compound	symmetry	method	lattice constant a [Å]	lattice constant c [Å]	density [g/cm³]	mean distance to the nearest neighbour [Å]	shortest distance from Bi to its first shell of neighbours [Å]	longest distance from Bi to its first shell of neighbours [Å]
ScGe2BiTe5	P3m1	r2SCAN+rVV10	4.231	17.23	6.450	2.942	3.012	3.323